DFT results

With DFT (r2SCAN), we obtain for cubic barium metastannate (BaSnO3) a vibrational entropy S_vib at T = 50 K of 8.0 J/(mol K), a vibrational entropy S_vib at T = 100 K of 33.0 J/(mol K), a vibrational entropy S_vib at T = 200 K of 82.0 J/(mol K), a vibrational entropy S_vib at T = 298 K of 120.0 J/(mol K), a vibrational entropy S_vib at T = 600 K of 198.5 J/(mol K) and a vibrational entropy S_vib at T = 1000 K of 260.0 J/(mol K).